Simulation summary

tetragonal Rh2OsO6 (P42/mnm, tetragonal) was studied in r2SCAN, where its total magnetic moment equals 0.00 μB per formula unit.

MnPt2 (I4/mmm) was studied in r2SCAN, where its net moment per formula unit equals 0.00 μB.

cubic La3URu4 (I-43m, cubic) was studied in PBE, where its net magnetic moment equals 0.00 μB per formula unit.

1T-chromium ditelluride was studied in r²SCAN+rVV10 (remark: the magnetic order is undecided), where its net moment per formula unit equals 2.56 μB.

Within r2SCAN, Sc2In2Ti3N4 (R-3m) is found to have a net magnetic moment of 0.00 μB/formula unit.

Within HSE06, UMn4Al8 (I4/mmm) is found to have a net moment of 12.98 μB/formula unit.

Ca2C (P42/mnm) was studied in r2SCAN, where its total spin moment equals 0.00 μB/formula unit.

Within r²SCAN+U, monoclinic In4VF7 (Cm, monoclinic) (remark: the magnetic order is undecided) is found to have a net magnetic moment of 2.00 μB/formula unit.

Within r²SCAN+rVV10, orthorhombic Tl2Ni3S4 (Fmmm, orthorhombic) is found to have a net moment per formula unit of 0.00 μB.

Within PBE+U, Eu10Ru6Ga3Al (R3) (remark: another spin order may be lower) is found to have a total spin moment of 69.82 μB per formula unit.

Within r²SCAN+U, cubic Zn2Mn3O8 (P4332, cubic) is found to have a net moment of 9.00 μB/formula unit.

Within r²SCAN+rVV10, Pt3Pb2Se2 (Cmcm) is found to have a magnetic moment of 0.00 μB per formula unit.